r²SCAN gives orthorhombic zinc germanium nitride (uniaxial strain ∥ [100]: +2.25%) an average electron effective mass of 0.19 m_e.

DFT-LDA predicts that C₅H₆N₂S₅ (space group #2) has an average electron effective mass of 1.30 m_e.

r²SCAN+U+rVV10 gives Ta₂CoF₁₂ (space group #2) an average electron effective mass of 40.00 m_e.

r²SCAN+U gives ferrous pyrophosphate (space group #2) an average electron effective mass of 22.00 m_e.

r²SCAN+U gives cubic perovskite KMnF3 (space group Pm-3m) an average electron effective mass of 0.53 m_e.

vdW-DF3-opt2 predicts that YMgNO (space group #26) has an average electron effective mass of 0.30 m_e.

DFT-LDA gives AlGa₂P₂As (space group #44) (remark: doubtful) an average electron effective mass of 0.36 m_e.

r²SCAN gives MgGa2SiN4 (space group I-42m) an average electron effective mass of 0.28 m_e.

vdW-DF predicts that Sc₃YO₆ (space group #148) has an average electron effective mass of 1.45 m_e.

r²SCAN+rVV10 predicts that NaInAl2Br8 (space group P-3m1) has an average electron effective mass of 0.47 m_e.

r²SCAN+D3(BJ)-ATM+SOC predicts that YBS₃ (space group #12) has an average electron effective mass of 0.96 m_e.

GGA-PBEsol gives Na₆O₂S (space group #162) an average electron effective mass of 0.29 m_e.

HSE gives Cd₂TeSO₈ (space group #115) an average electron effective mass of 0.51 m_e.

r²SCAN predicts that K₂TiB₂O₆ (space group #166) has an average electron effective mass of 1.70 m_e.

r²SCAN+rVV10 predicts that CsZnI3 (space group Cmc21) has an average electron effective mass of 0.41 m_e.

r²SCAN+rVV10 predicts that C₉H₁₀AsNO₄ (space group #2) has an average electron effective mass of 4.20 m_e.

r²SCAN+rVV10 predicts that Tl2ReBr4Cl2 (space group C2/m) has an average electron effective mass of 1.40 m_e.

r²SCAN+rVV10 gives PbK₂Cl₈ (space group #12) an average electron effective mass of 3.60 m_e.

BEEF-vdW gives C2As2F12N2Te4 (space group P21/c) (remark: doubtful) an average electron effective mass of 4.74 m_e.

r²SCAN+rVV10 predicts that PtLaI (space group #164) has an average electron effective mass of 3.00 m_e.

GGA-PBEsol predicts that Cd₂MgBe₃Se₆ (space group #5) has an average electron effective mass of 0.17 m_e.

HSE gives LaNaOS (space group P4/nmm) an average electron effective mass of 0.46 m_e.

HSE gives Zn₃Sr₂BaO₆ (space group #5) an average electron effective mass of 0.38 m_e.

GGA-PBEsol gives Ba2CaB2Se5S (space group P1) (remark: doubtful) an average electron effective mass of 0.88 m_e.